[DFT-PBE] IrPtCu2 (P4/mmm): conventional cell volume (Z = 1) = 54.48 Å³, volume per atom = 13.62 Å³